Simulation summary

PON (space group Pca21) was studied in r2SCAN, where its total magnetic moment equals 0.00 μB per formula unit.
Within r²SCAN+U, Na2ZnNi3O8 (space group C2/m, monoclinic) is found to have a total magnetic moment of 0.00 μB per formula unit.